Computed values

Formula; Symmetry; Case; Theory; Sommerfeld parameter γ [mJ/(mol K²)]
Co2Ag2Cu3; R3m; at 9 GPa; PBEsol+DMFT; 72.52
monoclinic RuWMoO8; Cm, #8; -; PBEsol+DMFT; 8.92
tetragonal In2CuO4; I4/mmm, #139; -; PBEsol+DMFT; 14.588
tetragonal LuCoSi; P4/nmm, #129; -; PBEsol+DMFT; 6.258
orthorhombic V2Ni3Pd3; Pmmm, #47; 1/1 SL; PBEsol+DMFT; 21.392
rhombohedral Y3TiCo8; R3m, #160; -; PBEsol+DMFT; 51.88
tetragonal MgTi(101) slab; P4/nmm, #129; film thickness 10.9 Å; PBEsol+DMFT; 4.186
orthorhombic Nb2Pt3; Immm, #71; -; PBEsol+DMFT; 7.165